r2SCAN+rVV10 run on rocksalt BaS in #225 finished: ΔEf = -2.45 eV per atom [experiment: formation enthalpy = -440 kJ/mol (NaCl type (B1), 298 K)]
r²SCAN run on BaIn₄P in #65 finished: ΔEf = -0.35 eV per atom
r2SCAN+rVV10 run on BeUO₄ in #63 finished: ΔEf = -3.09 eV per atom
r2SCAN+rVV10 run on Pb₂SBr₂ in #164 finished: ΔEf = -0.87 eV per atom
r2SCAN+U run on trirutile-type LiV₂F₆ finished: ΔEf = -3.16 eV per atom
r²SCAN run on Ta₄Ni₄GeSi₃ in #6 finished: ΔEf = -0.65 eV per atom
LDA run on CaScGeH in P-6m2 finished: ΔEf = -0.64 eV per atom
GGA-PBE run on Gd2Co7-type La₂Co₇ finished: ΔEf = -0.02 eV per atom